According to r²SCAN+rVV10 shifted to the HSE06 gap, orthorhombic NaCdAuTe2 [Pccm, orthorhombic] has a refractive index at long wavelengths of 2.75, an electronic permittivity of 7.55, a refractive index at 589 nm of 3.12, a birefringence at long wavelengths of 0.373, a birefringence at 589 nm of 0.558 and an onset of direct absorption at 1 per μm of 2.47 eV.

According to r²SCAN, monoclinic Ca4O3F2 [C2/m, monoclinic] has a rms displacement along one axis at 298 K (Ca) of 0.078 Å, a rms displacement along one axis at 298 K (O) of 0.082 Å and a rms displacement along one axis at 298 K (F) of 0.093 Å.

At the r²SCAN level, hexagonal SrAl2O4 [P6_3, hexagonal] shows a highest phonon frequency of 934 cm-1, a highest longitudinal phonon frequency at gamma of 934 cm-1, a mean phonon frequency of 425 cm-1, a Debye temperature of the mean phonon frequency of 815 K, a widest phonon gap of 24 cm-1 and a zero point energy of 79.0 meV/atom.

At the r²SCAN+rVV10 level, amorphous Si52B28Ge12Sr8 oxide (remark: a learned potential made the glass) shows a mean Born charge (B) of 2.23 e, a mean Born charge (Ge) of 3.23 e, a mean Born charge (O) of -1.62 e, a mean Born charge (Si) of 3.24 e and a mean Born charge (Sr) of 2.41 e.

According to HISS, a neutral Zn-on-Ga antisite in Zn3GaO4 [I-42m] (32-atom cell) has a density of states within about 0.4 eV of the Fermi level of 0.077 states/eV per atom.

At the r²SCAN+U level, monoclinic K3UI2Br6 [C2/m, monoclinic] shows a hole mass (along b) of 7.5 m_e, a hole mass (at 24° from [10−1]) of 12 m_e and a hole mass (at 26° from [101]) of 18 m_e.

According to HISS, the (010) facet of orthorhombic Pd2Ni [Immm, orthorhombic] (d_slab = 9.2 Å) (remark: doubtful: the cells may be in different spin or electronic states, so their differences needn't come from the stated change) has a net moment of 0.6 μB per atom.

According to r²SCAN, Ti on H-terminated diamond(111) has an interface energy of 1.18 J/m².

According to r²SCAN+U, cubic Rb4TlCu3F12 [Im-3m, cubic] has an electrons per atom (filled shells, Rb 4p) of 6.0, a band centre from the valence band top (filled shells, Rb 4p) of -9.24 eV, an electrons per atom (filled shells, Tl 6s) of 1.2, a band centre from the valence band top (filled shells, Tl 6s) of -4.21 eV, an electrons per atom (filled shells, Tl 6p) of 0.5 and a band centre from the valence band top (filled shells, Tl 6p) of -6.01 eV.

At the r²SCAN+rVV10 with HSE06 band edges level, Fm-3m KBr(100) on F-43m Li2AgSb(100) shows a valence offset (film less substrate) of -5.12 eV and a conduction offset (film less substrate) of -0.273 eV.

According to HSE06, Sc2AgAl [P4/mmm] (on the lattice of Sc2CuAl) has a lowest optical phonon at the zone centre (negative if imaginary) of 132.7 cm⁻¹.

According to r²SCAN with HSE06 band edges, a lithium interstitial in monoclinic Zn3O(SO4)2 [P2_1/m, monoclinic] (remark: further charges may be stable) has an emission width at 300 K (hole capture at charge 0) of 0.93 eV.